{"compound": "Ba3Sc2O5F2", "space_group": "I4/mmm, #139", "method": "r²SCAN", "highest polar longitudinal frequency [cm-1]": 747}
{"compound": "InAl3Te4", "space_group": "P63mc, #186", "method": "r²SCAN and r²SCAN+rVV10", "highest polar longitudinal frequency [cm-1]": 433}
{"compound": "alpha-PbF2", "expt.": "PbF2 (fluorite, Fm-3m): zone-centre LO phonon = 337.5 cm⁻¹ (F1u mode, infrared)", "method": "r²SCAN", "highest polar longitudinal frequency [cm-1]": 370}
{"compound": "Ba2LaTaO6", "space_group": "P21/c, #14", "method": "r²SCAN", "highest polar longitudinal frequency [cm-1]": 659}
{"compound": "GaGeAsSe", "space_group": "P3m1, #156", "method": "r²SCAN and r²SCAN+rVV10", "highest polar longitudinal frequency [cm-1]": 318}
{"compound": "SrCa3Mn2O8", "space_group": "P4mm, #99", "method": "r²SCAN+U and HSE06", "highest polar longitudinal frequency [cm-1]": 836}
{"compound": "SiAs4Se8", "space_group": "F-43m, #216", "method": "r²SCAN and r²SCAN+rVV10", "highest polar longitudinal frequency [cm-1]": 389}
{"compound": "BaInTaO5", "space_group": "C2/c, #15", "method": "r²SCAN", "highest polar longitudinal frequency [cm-1]": 737}
{"compound": "BaMg2P2", "space_group": "P-3m1", "method": "r²SCAN and r²SCAN+rVV10", "highest polar longitudinal frequency [cm-1]": 372}
{"compound": "GaAlP2", "space_group": "P-4m2, #115", "method": "r²SCAN", "highest polar longitudinal frequency [cm-1]": 477}
{"compound": "Li6Sr3Ta2O11", "space_group": "Pmma, #51", "method": "r²SCAN", "highest polar longitudinal frequency [cm-1]": 825}
{"compound": "MgHfN2", "space_group": "Pnma, #62", "method": "r²SCAN", "highest polar longitudinal frequency [cm-1]": 774}
{"compound": "Li3VO4·6H2O", "space_group": "R3, #146", "method": "r²SCAN", "highest polar longitudinal frequency [cm-1]": 3259}
{"compound": "Sr5Bi2O2", "space_group": "P4/mmm, #123", "method": "r²SCAN and r²SCAN+rVV10", "highest polar longitudinal frequency [cm-1]": 364}
{"compound": "Na10Be4Si4O17", "space_group": "P-43m, #215", "method": "r²SCAN", "highest polar longitudinal frequency [cm-1]": 1060}
{"compound": "BaAgAuF6", "space_group": "C2, #5", "method": "r²SCAN", "highest polar longitudinal frequency [cm-1]": 624}